monoclinic NiCrO(PO4) (C2/c) (at a temperature of 600 K) was studied in r2SCAN+U, where its third-order anharmonic force in classically sampled thermal configurations as a percent of the harmonic force equals 19, its percentage contribution of four-phonon processes to the scattering of heat-carrying phonons equals 16 and its wave-like tunneling share of κL in percent equals 11.
URe2 (Cmcm) was studied in r²SCAN (remark: metallic, and in good metals electrons carry most of the heat), where its Pugh's ductility index (B/G) equals 6.50, its longitudinal elastic wave velocity (vl) equals 3.54 km s⁻¹, its shear wave velocity equals 1.27 km s⁻¹, its mean sound velocity vm equals 1.44 km s⁻¹, its characteristic Debye temperature Θ equals 163 K and its κ_min equals 0.49 W/(m K).
orthorhombic Cs2PtCl3F (Amm2) was studied in r2SCAN+SOC, where its magnitude of the valence-band spin splitting equals 8 meV, its spin-splitting coefficient αVB equals 0.07 eV Å and its conduction-electron spin splitting equals 0.00 meV.
Within r2SCAN+U, tetragonal radium yttrium uranium oxide (Ra2YUO6) (I4/m) is found to have an E above hull of 0.0 meV per atom and a density ρ of 8.51 g/cc.
Within r²SCAN, orthorhombic calcium aluminum arsenide (Ca3Al2As4) (Pnnm) (at a temperature of 600 K) is found to have a frequency at 50% cumulative lattice thermal conductivity of 61 cm^-1 and a frequency at 90% cumulative lattice thermal conductivity of 159 cm^-1.
rhombohedral cesium erbium bromide (Cs3Er2Br9) (R-3c) was studied in HSE, where its ion-clamped dielectric constant equals 3.08, its refractive index equals 1.75, its birefringence δ equals 0.002, its R (below Eg) equals 0.075 and its electronic part of the polarisability (αel) equals 48.6 Å³ per formula unit.
Within r²SCAN, monoclinic BaGa2Si2O8 (C2/c) is found to have a band gap pressure coefficient of 45.3 meV/GPa, a calculated slope of Eg versus the natural logarithm of volume of -3.75 eV, a calculated direct band gap deformation potential ∂Eg,dir/∂ln V of -3.62 eV and a bulk modulus B of 82.8 GPa.
monoclinic CsKCN2 (Cm) was studied in r²SCAN, where its electron effective mass equals 0.62 m_e.